[r2SCAN+rVV10] Tl₃BiTe in P2₁/m, no. 11: absorption of a small sphere in water (400 to 700 nm) = 10 μm²/μm³, absorption of a small sphere in water (700 to 1350 nm) = 2.7 μm²/μm³
[r2SCAN meta-GGA] amorphous Co–Ta–P alloy (65 at.% Co, 16 at.% Ta and 19 at.% P) (remark: a learned potential made the glass; this method failed its lab check): vibrational thermal conductivity at 300 K = 0.64 W/(m K)
[r2SCAN meta-GGA] BaInGe2 in Pnma: colour CIELAB (L*) = 79, colour CIELAB (a*) = -3, colour CIELAB (b*) = 2, colour CIELAB (C*) = 4
[r2SCAN+U] Mn₂NbO₃(PO₄) in Cm, no. 8: mean spins with what they induce (Mn) = 5 μB
[GGA-PBEsol] LaCoSi2 in Cmcm: volume = 17 Å³/atom
[r2SCAN meta-GGA] Mg2GeO4 in Fd-3m: shear modulus = 109 GPa, Young's modulus = 271 GPa [lab value: shear modulus 110 GPa (spinel, single crystal, 298 K)]
[r2SCAN meta-GGA] NaLi2NpS4 in I-4m2: distance to the next valence band of its spin = 0.16 eV
[r2SCAN meta-GGA] LaAu₂Ga₂ in I4/mmm, no. 139: bulk modulus = 98 GPa
[r2SCAN meta-GGA] YRh₄GaSn₂ in R-3m, no. 166: electrons per atom (filled shells, Ga 4p) = 2.0, band centre from the Fermi level (filled shells, Ga 4p) = -4.35 eV, electrons per atom (filled shells, Sn 5s) = 1.2, band centre from the Fermi level (filled shells, Sn 5s) = -8.52 eV, electrons per atom (filled shells, Sn 5p) = 2.6, band centre from the Fermi level (filled shells, Sn 5p) = -3.82 eV
[DD-RSH-CAM] γ-Sr₂GeSe₄, Se-on-Ge antisite defect (Se_Ge) (remark: further charges may be stable): transition level above valence band (+2/0) = 1.39 eV, transition level below conduction band (+2/0) = 1.90 eV, transition level above valence band (0/-1) = 2.12 eV, transition level below conduction band (0/-1) = 1.16 eV, transition level above valence band (-1/-2) = 2.12 eV, transition level below conduction band (-1/-2) = 1.16 eV
[SevenNet-0 (machine-learned potential)] Ir5NiCu4 in P3m1: bulk modulus = 225 GPa
[r2SCAN meta-GGA] Fe₃Co₂Al₃ in R3m, no. 160: log moment slope with log volume = 2.17, hydrostatic bulk modulus = 156 GPa
[r2SCAN+rVV10] K₂Nb₃Cl₉ in C2/m, no. 12: elastic constant (C11) = 32.4 GPa, elastic constant (C12) = 24.5 GPa, elastic constant (C13) = 9.8 GPa, elastic constant (C22) = 28.6 GPa, elastic constant (C23) = 5.6 GPa, elastic constant (C33) = 38.4 GPa
[r2SCAN meta-GGA] Ra2CePtO6 in Fm-3m: energy above hull = 0.0 meV/atom, cohesive energy = 5.54 eV/atom, density = 9.50 g/cm³, formation energy with spin-orbit coupling = -2.586 eV/atom
[GGA-PBEsol] NbWSi in Pnma, no. 62: lowest optical phonon at the zone centre (negative if imaginary) = 92.28 cm⁻¹
[r2SCAN+rVV10 with HSE06 band edges] Ba6Te3SeS2 in C2/m, F on S's site: transition level above valence band (+1/0) = 2.31 eV, transition level below conduction band (+1/0) = 0.04 eV
[r2SCAN meta-GGA] PdPtBi₂ in P-3m1, no. 164: nearest neighbours (Pd–Pt) = 2.82 Å, nearest neighbours (Pt–Bi) = 2.85 Å
[r2SCAN meta-GGA] CaAsF₅ in P2₁/c, no. 14: distance to the next valence band = 0.00 eV
[r2SCAN meta-GGA] MgZr₂TaN₄ in P2/m, no. 10: permittivity at 633 nm (ε1) = -9.0, permittivity at 633 nm (ε2) = 5.2
[AM05] ordered Cd₀.₅Hg₀.₅Te in P4/mmm, no. 123, 1 + 1 superlattice: density of states within about 0.4 eV of the Fermi level = 0.434 states/eV per atom
[PET-OMat-S (machine-learned potential)] MnAuLi in I4mm, no. 107: shear modulus (Hill average) = 24.02 GPa, Young's modulus (Hill average) = 64.55 GPa, elastic constant C11 = 76.15 GPa, elastic constant C12 = 70.39 GPa, elastic constant C13 = 51.72 GPa, elastic constant C33 = 123.7 GPa
[r2SCAN meta-GGA] HfCoNiSn in F-43m, no. 216: magnetic moment = 0.0 μB/atom
[r2SCAN+rVV10] Mo0.25W0.75S2 on PtTeS: binding energy = 16.56 meV/Å², spacing = 3.316 Å, interface dipole = -0.135 eV
[PBEsol+DMFT] Hf₃TiBi₂P₂ in P3m1, no. 156: largest lasting moment of a d shell in the paramagnet = 0.062 μB, largest instantaneous moment of a d shell = 1.654 μB